Calculated properties

* triclinic C$_{18}$H$_{15}$NO$_{6}$ (P$\bar{1}$, #2): r2SCAN+rVV10 volume of the unit cell 727.2 Å³, number of atoms in the cell 80
* orthorhombic Zr$_{3}$BeSi$_{3}$ (Imm2, #44): r2SCAN cell volume (14 atoms) 229.3 Å³, volume per atom 16.38 Å³
* CdI2-type MgI$_{2}$: r2SCAN0 cell volume V (Z = 1) 108.0 Å³, volume per atom 36.01 Å³
* MnAu3S4 (I-42m): TM unit cell volume 329.8 Å³, number of formula units Z 2
* monoclinic Ti$_{3}$Nb$_{2}$Cr$_{2}$ (C2/m, #12): PBEsol volume of the conventional unit cell (14 atoms) 211.2 Å³
* tetragonal Mn$_{4}$FeIr$_{3}$ (P4/mmm, #123): r2SCAN volume of the conventional unit cell 108.0 Å³, number of atoms in the cell 8
* cubic LiCa$_{4}$P$_{3}$N$_{6}$ (Im$\bar{3}$m, #229): SevenNet-0 (machine-learned potential) unit cell volume 393.3 Å³, number of atoms in the cell 28
* rhombohedral PbAl$_{4}$ (R$\bar{3}$m, #166): PET-OMat-S (machine-learned potential) unit-cell volume (hexagonal axes, 15 atoms) 310.3 Å³
* monoclinic Ca$_{2}$BiSbO$_{6}$ (P2$_{1}$/m, #11): r2SCAN unit cell volume 274.4 Å³, number of atoms in the cell 20, volume per atom 13.72 Å³
* cubic PtSnSe (P2$_{1}$3, #198): r2SCAN volume of the conventional unit cell 252.4 Å³, number of formula units Z 4
* In3Al (P4/mmm): PBE unit cell volume 99.47 Å³, number of formula units Z 1
* triclinic TaV$_{2}$Mo$_{6}$ (P$\bar{1}$, #2): r2SCAN cell volume V (Z = 1) 138.1 Å³
* monoclinic AgFe(SO$_{4}$)$_{2}$ (C2/m, #12): r2SCAN+U unit cell volume (Z = 2) 306.5 Å³, volume per atom 12.77 Å³
* ZnInSbTe (Pmn21): r2SCAN+rVV10 unit cell volume 251.0 Å³, number of formula units Z 2
* NaCl-type LaSe: r2SCAN unit cell volume 227.5 Å³, number of atoms in the cell 8
* monoclinic Cu$_{3}$ZnInSnO$_{6}$ (P2$_{1}$, #4): HSE06 conventional cell volume (24 atoms) 386.2 Å³, volume per atom 16.09 Å³
* tetragonal BaPd$_{2}$P$_{4}$ (I4/mmm, #139): PET-OMat-S (machine-learned potential) unit cell volume (Z = 2) 283.3 Å³
* triclinic Ca$_{2}$PbCuF$_{8}$ (P$\bar{1}$, #2): r2SCAN unit cell volume (Z = 1) 170.0 Å³, volume per atom 14.17 Å³
* hexagonal Zn$_{3}$Se$_{2}$Te (P6$_{3}$mc, #186): PBEsol unit cell volume (Z = 2) 289.8 Å³
* ScAgIn2 (Fm-3m): PBEsol unit-cell volume 328.0 Å³, number of atoms in the cell 16, volume per atom 20.50 Å³
* tetragonal Sr2HfRuO6 (P4/mcc): LDA unit-cell volume 247.3 Å³, number of formula units Z 2
* defect chalcopyrite HgGa$_{2}$Se$_{4}$: r2SCAN conventional cell volume 366.0 Å³, number of atoms in the cell 14
* Ti2Pt2GeSi (R3m): PBEsol cell volume V (hexagonal axes) 304.9 Å³, number of formula units Z 3
* rhombohedral Cu$_{6}$Zn (R$\bar{3}$m, #166): PBEsol cell volume V (hexagonal axes, Z = 3) 244.6 Å³